DFT results

B2 MnZn in Pm-3m was studied in r2SCAN meta-GGA, where its unit cell volume (Z = 1) equals 28.26 Å³.
Within r²SCAN+rVV10, InPt<sub>2</sub>Cs<sub>2</sub> in P-3m1 is found to have a unit cell volume (5 atoms) of 213.3 Å³.
GeSi3O8 in C2/m was studied in SevenNet-0+D3(BJ) (machine-learned potential), where its unit cell volume equals 199.0 Å³ and its number of formula units Z equals 2.
Within r2SCAN meta-GGA, SnPO<sub>3</sub>F in P1 is found to have a unit cell volume (Z = 2) of 203.2 Å³.
Within r²SCANh, Mg<sub>2</sub>P<sub>3</sub>I in C2/c is found to have a unit cell volume of 566.6 Å³ and a number of atoms in the cell of 24.
Within r2SCAN meta-GGA, Ga<sub>4</sub>InAgTe<sub>2</sub>S<sub>2</sub>Se<sub>4</sub> in P2 is found to have a unit cell volume of 371.5 Å³ and a number of formula units Z of 1.
LiBaAlSb2 in P3m1 was studied in r2SCAN meta-GGA, where its unit cell volume equals 151.1 Å³ and its number of formula units Z equals 1.
Within r2SCAN meta-GGA, MgVSi2O6 in C2/c is found to have a unit cell volume of 411.2 Å³ and a number of formula units Z of 4.
ordered Cd<sub>0.5</sub>Hg<sub>0.5</sub>S in P-4m2 was studied in PET-OMAD-S (machine-learned potential), where its unit cell volume (4 atoms) equals 100.1 Å³.
Within rVV10, CSe<sub>2</sub> in Pnma is found to have a unit cell volume of 337.7 Å³, a number of formula units Z of 4 and a volume per atom of 28.14 Å³.
Within MACE-MPA-0 (machine-learned potential), GaPtGe in F-43m is found to have a unit cell volume of 218.0 Å³ and a number of atoms in the cell of 12.
Bi<sub>3</sub>Ba<sub>4</sub>TeO<sub>12</sub> in R-3 was studied in r²SCAN+rVV10, where its unit cell volume (hexagonal axes, Z = 3) equals 983.4 Å³.
Within optB86b-vdW, Ni<sub>3</sub>Si in Pm-3m is found to have a unit cell volume of 42.36 Å³ and a number of atoms in the cell of 4.
Within optPBE-vdW, WO<sub>2</sub> in C2/c is found to have a unit cell volume of 137.8 Å³ and a number of atoms in the cell of 12.
NiAs-type NiTe in P63/mmc was studied in r2SCAN meta-GGA, where its unit cell volume (4 atoms) equals 73.04 Å³.
AlTaC<sub>2</sub> in P4/mmm was studied in SevenNet-0 (machine-learned potential), where its unit cell volume equals 42.82 Å³ and its number of atoms in the cell equals 4.
In<sub>2</sub>Bi<sub>2</sub>Te<sub>5</sub> in P-3m1 was studied in vdW-DF-cx, where its unit cell volume (9 atoms) equals 287.0 Å³ and its volume per atom equals 31.89 Å³.
Al<sub>2</sub>Rb<sub>2</sub>As<sub>2</sub>O<sub>7</sub> in Imm2 was studied in MACE-MPA-0 (machine-learned potential), where its unit cell volume equals 484.9 Å³ and its number of formula units Z equals 2.
Within r²SCAN+U, Sr7Cu24PdO32 in Cmm2 is found to have a unit cell volume of 1690 Å³ and a number of formula units Z of 2.
RaSn2P2 in I41/amd was studied in r2SCAN meta-GGA, where its unit cell volume (Z = 8) equals 1249 Å³.
Within TM, LiPd<sub>7</sub> in Fm-3m is found to have a unit cell volume (Z = 4) of 460.2 Å³.
Within HSE06+D3, BiTe2Br4 in P-1 is found to have a unit cell volume (Z = 2) of 512.2 Å³ and a volume per atom of 36.59 Å³.
Within HSE06 hybrid DFT, ordered BaCaSnAs<sub>0.5</sub>P<sub>1.5</sub> in Cm is found to have a unit cell volume (20 atoms) of 579.2 Å³.
Within WC, Hg<sub>3</sub>SeTe<sub>2</sub> in C222 is found to have a unit cell volume of 806.3 Å³ and a number of formula units Z of 4.
Within r2SCAN meta-GGA, MgZnTl2F6 in Fm-3m is found to have a unit cell volume of 551.3 Å³, a number of atoms in the cell of 40 and a volume per atom of 13.78 Å³.
BaPtSi3 in I4mm was studied in PET-MAD-S 1.6 (machine-learned potential), where its unit cell volume (Z = 2) equals 197.1 Å³ and its volume per atom equals 19.71 Å³.
Within r2SCAN meta-GGA, TlV<sub>2</sub>Nb<sub>3</sub> in Cmmm is found to have a unit cell volume (12 atoms) of 206.9 Å³.
Al<sub>3</sub>Tl<sub>4</sub>AgBa<sub>2</sub> in P-4m2 was studied in r²SCAN+rVV10, where its unit cell volume (Z = 1) equals 270.3 Å³ and its volume per atom equals 27.03 Å³.
MnS<sub>2</sub> in Fd-3m was studied in MS-PBEl, where its unit cell volume (Z = 16) equals 897.6 Å³.
Ga2CrN3 in C2/m was studied in PBE0, where its unit cell volume (Z = 2) equals 110.5 Å³.
AlNi<sub>4</sub>Rh<sub>2</sub>Ge<sub>5</sub> in I4/mmm was studied in r2SCAN meta-GGA, where its unit cell volume (24 atoms) equals 309.5 Å³.
Within BEEF-vdW, LaCdInGaAl4 in P4mm is found to have a unit cell volume (8 atoms) of 181.0 Å³.